DFT results

compound  space group  theory  mean imaginary dielectric constant ε₂ due to interband transitions at wavelengths of 800 to 2500 nm
HfAuZn  No. 189  r2SCAN  27